NiCu6Ga (I4/mmm) by r2SCAN -> reflectance (450 nm) 59 %, reflectance (550 nm) 66 %, reflectance (633 nm) 69 %, reflectance (650 nm) 70 %
YbPo (Fm-3m) by r2SCAN -> energy of formation -1.5 eV/atom
CsAcS2 (R-3m) by r2SCAN+rVV10 -> field gradient Vzz (S) 0.152 ×10²¹ V/m², field gradient's asymmetry (S) 0.00, quadrupole coupling size (S) 0.255 MHz, highest NQR line (S) 0.128 MHz
Sr3Pt2O6 (C2/c), (001) surface plane, O-terminated, with SrPt beneath, from the bulk band edges by HSE06 -> surface ionization energy 5.0 eV
BaCa4Mg (Pmma) by r2SCAN -> field gradient Vzz (Mg) 0.70 ×10²¹ V/m², field gradient's asymmetry (Mg) 0.67, quadrupole coupling size (Mg) 3.36 MHz, highest NQR line (Mg) 0.939 MHz
V2FeRh3 (Cmmm) by r2SCAN -> interband ε2 (3 eV) 26, interband ε2 (5 eV) 8.2
orthorhombic ZnGeN2 (Pna21), Ag substituting for Zn, 1 in 8 by PBEsol -> substitution energy 3.6 eV
YScZn4 (C2/m) by HSE06 -> lowest optical phonon at the zone centre (negative if imaginary) 54.55 cm⁻¹